Computed values

DFT-r2SCAN gives V4C3O in R-3m a unit cell volume (hexagonal axes, Z = 3) of 216.7 Å³.
DFT-r2SCAN predicts that Ru2MoCr3 in R-3m has a cell volume V (hexagonal axes) of 232.7 Å³ and a number of atoms in the cell of 18.
MACE-MPA-0 (machine-learned potential) predicts that InSb in Cmcm has a conventional cell volume (24 atoms) of 704.8 Å³.
DFT-PBE predicts that AlGa5As6 in Cm has a cell volume V (24 atoms) of 569.5 Å³ and a volume per atom of 23.73 Å³.